Calculated properties

cubic RbBH4 (F-43m) / PBEsol / cell volume V 321.8 Å³ / number of atoms in the cell 24